Simulation summary

orthorhombic Ca3Al2Si2(010) (Immm, No. 71), 11.1 Å slab
functional: v2-sregTM
workfunction: 3.54 eV

tetragonal Nb2GeSiSb2(101) (P-4m2, No. 115), Sb-terminated, with Si beneath
functional: r²SCAN
workfunction: 4.81 eV

tetragonal Hg2GeSiAs4(101) (I-4, No. 82), Hg-terminated, with As beneath
functional: r2SCAN+rVV10
workfunction: 3.52 eV

tetragonal V5RuFe4(110) (P4/mmm, No. 123), 8.1 Å slab
functional: r²SCAN
remark: doubtful
workfunction: 4.59 eV